Simulation summary

## ordered Ca₂Si₀.₅Ge₀.₅ (space group R3̄m)
DFT-PBEsol results
lowest q = 0 optical phonon frequency ν_opt (minus sign if imaginary): 99.75 cm⁻¹
coefficient of linear expansion at room temperature averaged over the three principal axes: 14.15 ppm/°C
average Grüneisen parameter at room temperature: 1.234
constant-pressure heat capacity (Cp) at room temperature: 72.15 J/(mol K)
entropy at 298.15 K: 101.76 J/(mol K)

## half-Heusler LiCdAs (space group F4̄3m)
DFT-PBEsol results
lowest q = 0 optical phonon frequency ν_opt (minus sign if imaginary): 156.4 cm⁻¹
coefficient of linear expansion at room temperature averaged over the three principal axes: 16.16 ppm/°C
average Grüneisen parameter at room temperature: 1.339
constant-pressure heat capacity (Cp) at room temperature: 71.34 J/(mol K)
entropy at 298.15 K: 103.35 J/(mol K)

## Ti6PdAg (space group Pm-3)
DFT (r2SCAN) results
lowest q = 0 optical phonon frequency ν_opt (minus sign if imaginary): 129.5 cm⁻¹
coefficient of linear expansion at room temperature averaged over the three principal axes: 9.755 ppm/°C
average Grüneisen parameter at room temperature: 1.639
constant-pressure heat capacity (Cp) at room temperature: 196.32 J/(mol K)
entropy at 298.15 K: 254.88 J/(mol K)

## InBPAs (space group Pmm2)
PET-OMAD-S (machine-learned potential) results
lowest q = 0 optical phonon frequency ν_opt (minus sign if imaginary): 95.51 cm⁻¹
coefficient of linear expansion at room temperature averaged over the three principal axes: 5.837 ppm/°C
average Grüneisen parameter at room temperature: 0.833
constant-pressure heat capacity (Cp) at room temperature: 83.64 J/(mol K)
entropy at 298.15 K: 102.20 J/(mol K)

## hexagonal tungsten silicide (WSi2)
DFT-PBEsol results
lowest q = 0 optical phonon frequency ν_opt (minus sign if imaginary): 154.7 cm⁻¹
coefficient of linear expansion at room temperature averaged over the three principal axes: 6.951 ppm/°C
in-plane (⊥ c) coefficient of linear thermal expansion at room temperature: 7.942 ppm/°C
linear expansion coefficient α_∥c at room temperature: 4.969 ppm/°C
average Grüneisen parameter at room temperature: 1.844
constant-pressure heat capacity (Cp) at room temperature: 64.74 J/(mol K)
measured: WSi2 (C11b, I4/mmm): linear thermal expansion coefficient 8.28 10⁻⁶/K; WSi2 (I4/mmm): linear thermal expansion coefficient 11.3 10⁻⁶/K (along c), heat capacity 64.27 J/(mol K) (298.15 K); WSi2 (tetragonal, I4/mmm): linear thermal expansion coefficient 7.5 10⁻⁶/K (single crystal, in the basal plane, 293 to 1073 K)

## AgCu₂Al (space group P6̄m2)
DFT (r2SCAN) results
lowest q = 0 optical phonon frequency ν_opt (minus sign if imaginary): 68.69 cm⁻¹
coefficient of linear expansion at room temperature averaged over the three principal axes: 16.87 ppm/°C
in-plane (⊥ c) coefficient of linear thermal expansion at room temperature: 16.99 ppm/°C
linear expansion coefficient α_∥c at room temperature: 16.62 ppm/°C
average Grüneisen parameter at room temperature: 2.285
constant-pressure heat capacity (Cp) at room temperature: 97.36 J/(mol K)

## BaSrAg2As2 (space group P-3m1)
DFT-PBEsol results
lowest q = 0 optical phonon frequency ν_opt (minus sign if imaginary): 58.91 cm⁻¹
coefficient of linear expansion at room temperature averaged over the three principal axes: 14.71 ppm/°C
in-plane (⊥ c) coefficient of linear thermal expansion at room temperature: 13.75 ppm/°C
linear expansion coefficient α_∥c at room temperature: 16.62 ppm/°C
average Grüneisen parameter at room temperature: 1.422
constant-pressure heat capacity (Cp) at room temperature: 148.50 J/(mol K)

## Ti₂TaBi (space group P4/mmm)
DFT-PBEsol results
lowest q = 0 optical phonon frequency ν_opt (minus sign if imaginary): 102.6 cm⁻¹
coefficient of linear expansion at room temperature averaged over the three principal axes: 9.953 ppm/°C
in-plane (⊥ c) coefficient of linear thermal expansion at room temperature: 8.128 ppm/°C
linear expansion coefficient α_∥c at room temperature: 13.60 ppm/°C
average Grüneisen parameter at room temperature: 1.818
constant-pressure heat capacity (Cp) at room temperature: 98.00 J/(mol K)

## Y2CuAu (space group Fm-3m)
PET-OMAD-S (machine-learned potential) results
lowest q = 0 optical phonon frequency ν_opt (minus sign if imaginary): 58.14 cm⁻¹
coefficient of linear expansion at room temperature averaged over the three principal axes: 13.86 ppm/°C
average Grüneisen parameter at room temperature: 1.808
constant-pressure heat capacity (Cp) at room temperature: 99.88 J/(mol K)
entropy at 298.15 K: 186.76 J/(mol K)

## ZrSiC₂ (space group P6₃mc)
DFT (r2SCAN) results
lowest q = 0 optical phonon frequency ν_opt (minus sign if imaginary): 48.82 cm⁻¹
coefficient of linear expansion at room temperature averaged over the three principal axes: 3.154 ppm/°C
in-plane (⊥ c) coefficient of linear thermal expansion at room temperature: 5.675 ppm/°C
linear expansion coefficient α_∥c at room temperature: -1.888 ppm/°C
average Grüneisen parameter at room temperature: 0.738
constant-pressure heat capacity (Cp) at room temperature: 68.40 J/(mol K)

## Be4CdTe5 (space group I-4m2)
PET-OMAD-S (machine-learned potential) results
lowest q = 0 optical phonon frequency ν_opt (minus sign if imaginary): 43.06 cm⁻¹
coefficient of linear expansion at room temperature averaged over the three principal axes: 6.851 ppm/°C
average Grüneisen parameter at room temperature: 0.757
constant-pressure heat capacity (Cp) at room temperature: 216.1 J/(mol K)
entropy at 298.15 K: 315.9 J/(mol K)

## Ti₂MoNi (space group Fm3̄m)
DFT (r2SCAN) results
lowest q = 0 optical phonon frequency ν_opt (minus sign if imaginary): 208.7 cm⁻¹
coefficient of linear expansion at room temperature averaged over the three principal axes: 7.823 ppm/°C
average Grüneisen parameter at room temperature: 1.556
constant-pressure heat capacity (Cp) at room temperature: 94.28 J/(mol K)
entropy at 298.15 K: 110.60 J/(mol K)